Simulation summary

Q: What does r2SCAN+U give for the (11-3) surface of Sc7V9O24 (P1)?
A: The CO adsorption energy at a metal or metalloid cation site is -0.67 eV.

Task: estimate the r2SCAN result for the (011̄2) Cr₃Co₂O₁₂ surface (No. 148) (on: cation).
Answer: CO adsorption energy at a metal or metalloid cation site -1.31 eV, H₂O adsorption energy at a metal or metalloid cation site -1.57 eV and E_ads(CO) − E_ads(H₂O) on a metal or metalloid ion 0.26 eV